We ran HSE06 on Te in place of Si at the interface of SiO2 on Si(110), graded model (1.59×10¹⁴ per cm²) (remark: another sort of site lies lower; energies inside the oxide are probably several eV too high; a lone dopant may differ; an idealized interface; this method failed its lab check) and found that its energy relative to the main interface site (in place of Si, in the interior of Si) is 1.20 eV, its energy relative to the main interface site (in place of Si, in the first atomic layer of Si) is 0.00 eV, its energy relative to the main interface site (in place of O, in the interface) is -1.46 eV and its energy relative to the main interface site (in place of Si, in the interior of SiO2) is 5.77 eV.
We ran r²SCAN on Mg14ZnBi (Amm2) (remark: metallic, and in good metals electrons carry most of the heat) and found that its bulk over shear modulus is 2.29, its longitudinal sound speed is 4.80 km/s, its transverse sound speed is 2.52 km/s, its mean sound speed is 2.82 km/s, its Debye temperature is 297 K and its minimum lattice thermal conductivity is 0.69 W/(m K).
We ran r²SCAN on the (31-1) surface of Nb2O3 (C2/c) and found that its work function is 4.0 eV.
When O on F's site in SrAgSF (P4/nmm) (in the growth that favours it most) is calculated with r2SCAN with HSE06 band edges (remark: further charges may be stable; The perfect crystal gains by a distortion that a defect or a carrier set off in another calculation, so it is probably unstable at 0 K, and these numbers are for the undistorted form), the formation energy with Fermi level in mid gap is 1.06 eV.
When MgTl2SiTeSe3 (Cm) is calculated with PBEsol, the longitudinal speed of sound in a polycrystal is 2.654 km/s, the transverse speed of sound in a polycrystal is 1.442 km/s and the elastic Debye temperature is 159.8 K.
We ran r²SCAN on SrCaGa2N2 (P4mm) and found that its shear modulus is 41.9 GPa, its Young's modulus is 105 GPa, its Poisson ratio is 0.26, its density is 4.72 g/cm³, its hydrostatic bulk modulus is 70.9 GPa and its universal anisotropy index is 0.54.
When RuAl(110) deposited on Sc2O3(110) is calculated with r2SCAN+rVV10 with HSE06 band edges, the electron barrier is 2.30 eV.
When Ba4OS3 (Pmm2) is calculated with r2SCAN+rVV10, the gap slope with pressure is -52.0 meV/GPa, the calculated gap slope with log volume is 2.42 eV, the calculated least direct gap slope with log volume is 2.42 eV and the hydrostatic bulk modulus is 46.5 GPa.
When La4N2SeS2 (C2/m) is calculated with r2SCAN+rVV10, the elastic constant (C11) is 113 GPa, the elastic constant (C12) is 48.9 GPa, the elastic constant (C13) is 42.9 GPa, the elastic constant (C22) is 130 GPa, the elastic constant (C23) is 22.4 GPa and the elastic constant (C33) is 37.0 GPa.
We ran r²SCAN on Ca7CoNb8F48 (P-1) and found that its shear modulus is 11 GPa and its Young's modulus is 21 GPa.
We ran WC on tetragonal PtS (under biaxial strain of +1.5% in the (001) plane) and found that its lowest optical phonon at the zone centre (negative if imaginary) is 104.9 cm⁻¹.
When Bi2AlCrO6 (R3) is calculated with HSE06, the sizes of the largest moments within atomic spheres (Cr) is 2.43 μB.